DFT results

With r²SCAN, we obtain for the (110) surface of FeSnRuO6 (P42nm) (ending in O (out of 3 O) over 2 O (out of 3 O) and Fe2Sn2Ru2O6) an outward displacement of the outermost O atoms relative to the slab centre of -0.06 Å.